Computed values

According to DD-RSH-CAM, Li on Zn's site in chalcopyrite ZnGeAs2 [I-42d] has a transition level above valence band (0/-1) of 0.01 eV and a transition level below conduction band (0/-1) of 1.16 eV.